Ba2Cu2S3 (space group C2/m) was studied in r2SCAN+rVV10, where its C44 equals 4.7 GPa, its C55 equals 16.5 GPa, its C66 equals 37.6 GPa, its C15 equals -5.7 GPa, its C25 equals 0.1 GPa and its C35 equals -3.0 GPa.